DFT results

Mg$_{2}$Pd$_{2}$Ga$_{3}$ (C2/m, #12)
functional: DFT-r2SCAN
Pd 4d PDOS at E$_{F}$ (states/eV/Pd atom): 0.12
Ga 4s PDOS at E$_{F}$ (states/eV/Ga atom): 0.044
Ga 4p PDOS at E$_{F}$ (states/eV/Ga atom): 0.32

CsCl-type MgRh (Pm-3m, #221)
functional: DFT-r2SCAN
Rh 4d PDOS at E$_{F}$ (states/eV/Rh atom): 0.58

La3Zn4Ge4 (Immm)
functional: DFT-r2SCAN
La 5d PDOS at E$_{F}$ (states/eV/La atom): 0.73
La 4f PDOS at E$_{F}$ (states/eV/La atom): 0.070
Zn 3d PDOS at E$_{F}$ (states/eV/Zn atom): 0.010
Ge 4s PDOS at E$_{F}$ (states/eV/Ge atom): 0.012
Ge 4p PDOS at E$_{F}$ (states/eV/Ge atom): 0.14